Computed values

BaIn2O4 (barium indium oxide) (P21/c) was studied in r2SCANh, where its volume of the unit cell equals 821.5 Å³ and its number of formula units Z equals 8.
Y3AsTe2 (P-3m1) was studied in PET-OMat-S (machine-learned potential), where its cell volume (6 atoms) equals 166.7 Å³ and its volume per atom equals 27.78 Å³.
Within DFT-HSE06, YPd2Ga intermetallic (Fm-3m) is found to have a cell volume V of 287.0 Å³ and a number of formula units Z of 4.
GaHBr (C2/m) was studied in WC, where its volume of the unit cell (12 atoms) equals 318.2 Å³.
VPt2Pd6 intermetallic (Fmmm) was studied in DFT-PBEsol, where its unit cell volume equals 518.0 Å³ and its number of atoms in the cell equals 36.
SiSCl2 (C2/m) was studied in vdW-DF, where its volume of the unit cell (16 atoms) equals 405.4 Å³.
Within DFT-PBEsol, wurtzite magnesium telluride (remark: doubtful) is found to have a unit cell volume of 133.4 Å³ and a number of formula units Z of 2.
Within DFT-r2SCAN, YMgPd intermetallic (P-62m) is found to have a cell volume V of 194.9 Å³, a number of formula units Z of 3 and a volume per atom of 21.66 Å³.
Within r2SCAN-L, YAgO2 (yttrium silver oxide) (P63/mmc) is found to have a conventional cell volume (Z = 2) of 132.3 Å³ and a volume per atom of 16.53 Å³.
Within PET-OMat-S (machine-learned potential), SnPb5S3Te3 (Cm) is found to have a unit-cell volume (Z = 2) of 756.8 Å³.
Within DFT-r2SCAN, B5P2As2Sb (R3m) is found to have a unit cell volume (hexagonal axes) of 411.7 Å³ and a number of formula units Z of 3.
Within r2SCAN+rVV10+SOC, Pb4SSeTe2 (R3m) is found to have a cell volume (hexagonal axes) of 731.9 Å³, a number of formula units Z of 3 and a volume per atom of 30.50 Å³.
Ca6SO2Cl6 (P-31m) was studied in SevenNet-l3i5+D3(BJ) (machine-learned potential), where its unit cell volume (15 atoms) equals 334.6 Å³ and its volume per atom equals 22.30 Å³.
Within PET-MAD-S 1.6 (machine-learned potential), NaRaAgAs2 (sodium radium silver arsenide) (F222) is found to have a conventional cell volume (20 atoms) of 514.2 Å³.
In3Al2P5 (indium aluminum phosphide) (I-4m2) was studied in PET-OMAD-S (machine-learned potential), where its volume of the conventional unit cell equals 465.9 Å³ and its number of formula units Z equals 2.
Within DFT-r2SCAN, Sc5Hf3N8 (scandium hafnium nitride) (R-3m) is found to have a unit-cell volume (hexagonal axes, 48 atoms) of 548.6 Å³.
Within DFT-r2SCAN, Ba4Al (I4/m) is found to have a unit cell volume (10 atoms) of 526.3 Å³.
BiSbSeTe2 (Cm) was studied in PBE+D3(BJ), where its conventional cell volume equals 616.2 Å³ and its number of atoms in the cell equals 20.
Within DFT-PBEsol, PtCoGeSi (Pmn21) is found to have a unit cell volume (Z = 2) of 111.1 Å³ and a volume per atom of 13.88 Å³.
Na2Li2TeSe3 (P3m1) was studied in PET-MAD-S 1.6 (machine-learned potential), where its unit cell volume equals 189.6 Å³ and its number of formula units Z equals 1.
Within PET-OMat-S (machine-learned potential), ZrTi2NiSi4 (zirconium titanium nickel silicide) (Pm) is found to have a cell volume of 119.6 Å³, a number of formula units Z of 1 and a volume per atom of 14.96 Å³.
Within MACE-MPA-0 (machine-learned potential), Si4S7O (P1) is found to have a unit cell volume of 266.8 Å³ and a number of atoms in the cell of 12.
Within PET-OMAD-S (machine-learned potential), niobium arsenide (NbAs) (I41md) is found to have a unit cell volume of 137.7 Å³, a number of formula units Z of 4 and a volume per atom of 17.21 Å³.
Within MACE-MPA-0 (machine-learned potential), YTi2Mn3 intermetallic (P4/mmm) is found to have a conventional cell volume (Z = 1) of 96.14 Å³.
Within rVV10, C4H12Sn (Pnma) is found to have a cell volume of 659.8 Å³, a number of formula units Z of 4 and a volume per atom of 9.703 Å³.
Within CHGNet 0.3.0 (machine-learned potential), rock-salt hafnium carbide (Fm-3m) is found to have a cell volume V (Z = 4) of 100.6 Å³ and a volume per atom of 12.57 Å³.
CdCaOTe (Cmcm) was studied in rev-vdW-DF2, where its unit cell volume (Z = 4) equals 362.9 Å³.
Within vdW-DF3-opt2, indium monosulfide (InS) (R-3m) is found to have a conventional cell volume (hexagonal axes, 12 atoms) of 318.5 Å³.
Within vdW-DF3-opt1, Ru5NiAl6 (Cmmm) is found to have a cell volume (Z = 2) of 312.8 Å³.
Within DFT-PBE, CsCl-type potassium iodide is found to have a unit cell volume (2 atoms) of 81.80 Å³.
GaInLu2C2O2 (P3m1) was studied in DFT-r2SCAN, where its unit-cell volume equals 112.8 Å³, its number of formula units Z equals 1 and its volume per atom equals 14.10 Å³.
Within SevenNet-0 (machine-learned potential), Y6LuGaO (yttrium lutetium gallium oxide) (F-43m) is found to have a unit cell volume (Z = 4) of 987.3 Å³.